Simulation summary

r2SCAN predicts that In₂ZrLa in Pmmm has a number of electrons in occupied 5s states per In atom of 1.1, an In 5s-band center vs. EF (occupied states) of -5.76 eV, a number of electrons in occupied 5p states per In atom of 2.1 and an In 5p-band center vs. EF (occupied states) of -2.23 eV.
HISS gives Y₄N₃ in Pm-3m a density of states within about 0.4 eV of the Fermi energy of 0.297 states/eV per atom.
r2SCAN+rVV10 gives AlGaCdSe₄ in I-4 an n-type DOS effective mass of 0.20 m₀, a conduction-band effective DOS at 300 K of 2.2e+18 cm⁻³, a gap to the next-higher conduction band of 1.28 eV, a hole mass of 1.0 m₀, a mh* (DOS) of 2.2 m₀ and a NV (300 K) of 8e+19 cm⁻³.
DD-RSH-CAM predicts that Sb vacancy in Ba2LaSbO6 in R-3 has a trap level Et − Ev (-/3-) of 3.31 eV, a trap depth Ec − Et (-/3-) of 3.92 eV, a trap level Et − Ev (3-/5-) of 3.57 eV and a trap depth Ec − Et (3-/5-) of 3.67 eV.
r2SCAN predicts that In₁₂Ag₆Ba in R-3m has an average Bader volume of Ba of 31.7 Å^3, an average Bader volume of Ag of 22.5 Å^3 and an average Bader volume of In of 25.1 Å^3.
r2SCAN+rVV10 gives NpBrCl₄ in P-1 an effective electron mass at 24° to the [1−1−1] direction of 7.8 m₀ and an effective electron mass at 3° to the [101] direction of 9.9 m₀.
r2SCAN predicts that IrNi₂ in P-3m1 has a ⟨q_Bader⟩(Ni) of 0.14 e and a ⟨q_Bader⟩(Ir) of -0.29 e.
r2SCAN gives AlSrSiN₃ in P2₁ (temperature: 600 K) an a-axis phonon thermal conductivity κph of 9.0 W m-1 K-1, a phonon thermal conductivity along b of 8.8 W m-1 K-1 and a phonon thermal conductivity parallel to c of 8.5 W m-1 K-1.
r2SCAN+rVV10 predicts that Ba4Hf3O9F2 in P4/nmm has an electron effective mass m* of 2.02 m₀.
r2SCAN+SOC gives holes in RbSb2(PO4)(SO4)2 in P-1 a S at carrier concentration 1e+18 cm⁻³ and T = 900 K of 778 μV/K, a S at carrier concentration 1e+19 cm⁻³ and T = 900 K of 579 μV/K, a S at carrier concentration 1e+20 cm⁻³ and T = 900 K of 381 μV/K and a S at carrier concentration 1e+21 cm⁻³ and T = 900 K of 182 μV/K.
r2SCAN gives strontium hafnate in Pnma an ε∞ (r2SCAN) of 4.08.
HSE06 gives cryolite-type sodium hexafluoromanganate(III) a max. abs. magnetic moment per Mn atom (within atomic spheres) of 3.29 μB.
r2SCAN predicts that Tl-1212 Cu₂YBa₂TlO₇ has a shear modulus of elasticity of 59.2 GPa, an E-modulus of 151 GPa, a Poisson ratio (ν) of 0.28, a crystal density of 7.21 g/cm^3, a bulk modulus of 111 GPa and a universal anisotropy factor AU of 0.37.
r2SCAN+U predicts that the (100) surface of Ti4CO5 in C2/m (ending in TiO2 over Ti2CO) has an E_vac − EF of 3.2 eV.
r2SCAN gives V₅Ge₂Si in I4/mcm an average Bader volume of V of 11.0 Å^3, an average Bader volume of Ge of 18.2 Å^3 and an average Bader volume of Si of 15.9 Å^3.
rMGGAC predicts that a free-standing 2D crystal of H₂CoO₂ in P-3m1 (thickness of 3 layers) (remark: doubtful: the run may have ended in a false, metastable or unconverged electronic or spin state) has an E_vac − EF of 1.7 eV.